According to r²SCAN, Sc2AgLiSe4 (P2/m) has a conduction-band effective mass at 19° from the a axis of 0.79 m0, an electron effective mass along [010] of 0.87 m0 and an electron effective mass at 19° from c* of 1.2 m0.
At the r²SCAN+U level, V3SnO8 (P1) (T = 300 K) shows a lattice contribution to the thermal conductivity along a within one grain of size 100 nm of 6.5 W/mK, a lattice thermal conductivity along the b axis within a single 100 nm grain of 6.9 W/mK and a c-axis κph within one 100 nm crystallite of 5.3 W/mK.
According to r²SCAN, AlZnPtRu (F-43m) has a L* of 75, a CIELAB red-green coordinate a* of 0.00, a b* value of 2 and a C* value in CIELAB color space of 2.
According to r²SCAN+rVV10, Zn2CdSe3 (Cc) (remark: without LO-TO splitting) has an ω_max(Γ) of 225 cm⁻¹.
According to r²SCAN+D3(BJ), C4H5N2O3P (P21/c) (at 1 GPa) has an electron effective mass m* of 2.48 m0.
At the r²SCAN level, SrZrB2O6 (R-3) shows a calculated energy band gap of 5.26 eV.
According to r²SCAN, Sc4Ni3Au (R-3m) has a Sc 3d partial density of states at the Fermi level per eV per Sc atom of 0.56, a Ni 3d partial density of states at the Fermi level per eV per Ni atom of 0.45 and an Au 5d partial density of states at the Fermi level per eV per Au atom of 0.080.
According to r²SCAN, CaNaAsO4 (Pnma) (T = 300 K) has a κ_lat (a axis) of 3.1 W/mK, a phonon thermal conductivity along b of 4.2 W/mK and a c-axis lattice thermal conductivity of 3.8 W/mK.
At the r²SCAN+rVV10 level, C12H12N2O16Yb2 (P-1) shows a second-order elastic constant C11 of 57.7 GPa, a second-order elastic constant C12 of 36.7 GPa, a second-order elastic constant C13 of 37.7 GPa, a second-order elastic constant C22 of 68.4 GPa, a second-order elastic constant C23 of 35.7 GPa and a second-order elastic constant C33 of 59.8 GPa.
According to rev-vdW-DF2, bismuthinite (Bi2S3) (Pnma) has an elastic tensor component C33 of 67.3 GPa, an elastic tensor component C44 of 32.2 GPa and an elastic tensor component C66 of 8.7 GPa.
According to r²SCAN+rVV10, AlAuTe2 (Ibam) has an average vibrational frequency of the gold atoms of 62 cm⁻¹, an average vibrational frequency of the aluminum atoms of 276 cm⁻¹ and an average vibrational frequency of the tellurium atoms of 113 cm⁻¹.
According to r²SCAN, In4Zn3AuBa2 (P-4m2) has a volumetric mass density of 7.26 g/cc.
At the HSE06 level, C5H11MnNO6 (Cc) shows a maximum magnitude of the atomic-sphere moment μ(Mn) of 4.28 μ_B.
At the PBEsol level, Zn2AgPt (Fm-3m) shows a K0 of 156 GPa.
According to r²SCAN+rVV10, In2FeTeSe3 (P1) (T = 300 K) has a lattice contribution to the thermal conductivity along a within one grain of size 100 nm of 1.8 W/mK, a lattice thermal conductivity along the b axis within a single 100 nm grain of 1.9 W/mK and a c-axis κph within one 100 nm crystallite of 2.2 W/mK.
According to r²SCAN, In3Pt2NiY3 (P-62m) has a reflectivity for light of wavelength 450 nm of 49 %, a reflectivity for light of wavelength 550 nm of 56 %, a reflectivity for light of wavelength 633 nm of 49 % and a reflectivity for light of wavelength 650 nm of 47 %.
At the AFQMC on cohesion (with the RPA's size correction) level, glaserite-type K3Na(SeO4)2 (P-3m1) shows an auxiliary-field QMC cohesive energy E_coh of 3.79 eV per atom and a fraction of the cohesive energy due to electron correlation of 51 %.
At the RPBE level, the (001) surface of Ni3InBi (Pnma) (slab: large) shows a ΔE_H (RPBE) of -0.61 eV, a ΔE_Cl (RPBE) of -1.01 eV and a RPBE adsorption energy of H relative to that of Cl of 0.40 eV.
According to r²SCAN, CuNi3Sr2Ge2 (P3m1) has an avg. Bader charge (Sr) of 1.35 e, an avg. Bader charge (Ni) of -0.47 e, an avg. Bader charge (Cu) of -0.32 e and an avg. Bader charge (Ge) of -0.49 e.
At the r²SCAN level, RhCo4Hf (F-43m) shows an electron occupation of the 5d subshell per hafnium atom of 3.2, an occupied Hf 5d band centre relative to EF of -2.94 eV, an electron occupation of the 3d subshell per cobalt atom of 7.7, an occupied Co 3d band centre relative to EF of -3.01 eV, an electron occupation of the 4d subshell per rhodium atom of 8.3 and an occupied Rh 4d band centre relative to EF of -2.81 eV.
At the r²SCAN level, Ga3IrBa (Pm-3m) shows a g(EF) of 0.27 per eV per atom.
At the HSE06 level, a (100) slab of AgPdCaSi2 (I-4m2) (slab thickness = 6.3 Å) shows a calculated energy band gap of 0.00 eV.
According to r²SCAN shifted to the HSE06 gap, PdRb2FrF5 (P4/mbm) has a no(589 nm) of 1.57 and a refractive index along the c axis at 589 nm of 1.59.
At the r²SCAN level, PdSc2B6 (Pbam) shows a ħω_p (intraband, unscreened) of 2.58 eV, an unscreened plasma energy (minimum over polarisation directions) of 2.01 eV, a lowest volume plasmon energy Ep of 19.91 eV, a solar absorptance of an opaque sample of 49 %, a visible light transmittance of a 10 nm film of 28 % and a width of the hyperbolic region of 0.00 eV.
At the r²SCAN level, PtSi3P2 (P1) (T = 300 K) shows a κ_lat (a axis) of 27 W/mK, a phonon thermal conductivity along b of 30 W/mK and a c-axis lattice thermal conductivity of 28 W/mK.
At the Boltzmann equation in the hybrid HSE06, with Ge's mass set to 28.1 level, AlLiGeSi6As2 (P3m1) (temperature: 300, mass of: Ge, mass: 28.1) shows a HSE06 Boltzmann-transport mean phonon thermal conductivity at 300 K with mass substitution on one element of 28.30 W/mK, a κL along the highest-κL direction with one element's mass modified (BTE, HSE06, 300 K) of 40.29 W/mK, a phonon thermal conductivity κph in the lowest-κ direction at 300 K, from the Boltzmann equation with the HSE06 hybrid functional and a modified mass for one element of 4.32 W/mK, a κph along the most conductive direction divided by κph along the least conductive at 300 K (Peierls–Boltzmann equation, HSE06, one element's mass artificially changed) of 9.32, an average isotopically pure lattice thermal conductivity at 300 K (BTE, HSE06, atomic mass of one element changed) of 29.31 W/mK and a mean frequency-normalised phonon broadening at 300 K from HSE06 Boltzmann transport with one element's atomic mass artificially changed of 0.54 %.
According to r²SCAN, ReNb8 (I4/mmm) has a cell volume per atom of 17.6 Å³/atom.
According to r²SCAN+U+rVV10, TiFrCl3 (C2/m) has a minimum Ti–Cl interatomic distance of 2.54 Å and a minimum Fr–Cl interatomic distance of 3.65 Å.
At the HSE06 level, C12H13ClN2OS (P-1) shows a calculated energy band gap of 4.21 eV.
According to r²SCAN, ReLuRa2O6 (Fm-3m) has an ωp of 1.33 eV, a r.m.s. Fermi speed of 1.39 ×10⁵ m/s and a product of resistivity and mean free path of 52.0 ×10⁻¹⁶ Ω m².
According to r²SCAN+rVV10 with HSE06 band edges, Te vacancy in Sb2TeS2 (R3m) (remark: further charges may be stable) has a (2+/0) charge transition level above the VBM of 0.70 eV and a (2+/0) charge transition level below the CBM of 0.35 eV.
According to r²SCAN, Bi2AgF8 (C2/m) has a m*_DOS (electrons) of 7.5 m0, an effective DOS Nc (T = 300 K) of 5.2e+20 cm⁻³, a gap to the next-higher conduction band in the same spin channel of 4.58 eV, an effective hole mass of 3.7 m0, a hole DOS effective mass of 5.4 m0 and an effective density of states in the valence band at 300 K of 3.2e+20 cm⁻³.